Calculated properties

SrCu (P63/mmc, hexagonal) was studied in HSE06, where its electronic DOS in a window of about ±0.2 eV centered on the Fermi energy equals 0.465 states/eV per atom, its polycrystalline shear modulus in the Voigt-Reuss-Hill approximation equals 10.80 GPa, its E_VRH equals 27.95 GPa, its C11 equals 48.23 GPa, its C12 equals 21.00 GPa and its C13 equals 9.94 GPa.

Within MS-B86bl, a (110)-oriented TaMoN surface (P4/nmm, tetragonal) (slab thickness = 10.8 Å) is found to have an electronic DOS in a window of about ±0.2 eV centered on the Fermi energy of 0.363 states/eV per atom.

NbMoSi2C4 (P3m1) was studied in mBEEF, where its electronic DOS in a window of about ±0.2 eV centered on the Fermi energy equals 0.427 states/eV per atom.

Nb5Mn (P4/mmm, tetragonal) was studied in WC, where its electronic DOS in a window of about ±0.2 eV centered on the Fermi energy equals 0.966 states/eV per atom.

Within AM05, Ti3NiS6 (R-3, rhombohedral) (-1.5% uniaxial strain parallel to [1-100]) is found to have an electronic DOS in a window of about ±0.2 eV centered on the Fermi energy of 0.360 states/eV per atom.

Ni3Cu7 (Cm, monoclinic) was studied in GGA-PBEsol, where its electronic DOS in a window of about ±0.2 eV centered on the Fermi energy equals 0.621 states/eV per atom.

Ti2CrCoPt2Al2 (Pmmm, orthorhombic) was studied in v2-sregTM, where its electronic DOS in a window of about ±0.2 eV centered on the Fermi energy equals 0.327 states/eV per atom, its spin polarisation near the Fermi level equals 83.31 % and its maximum site-projected spin moment equals 1.293 μB.

V2FeCo (P4/mmm, tetragonal) was studied in GGA-PBEsol, where its electronic DOS in a window of about ±0.2 eV centered on the Fermi energy equals 1.284 states/eV per atom, its average Fermi velocity equals 2.125 10⁵ m/s, its spin polarisation near the Fermi level equals 57.89 %, its maximum site-projected spin moment equals 1.129 μB, its E_MAE (easy axis > 0) equals -0.008 meV/atom and its MCA energy density (+ easy axis, − easy plane) equals -0.108 MJ/m³.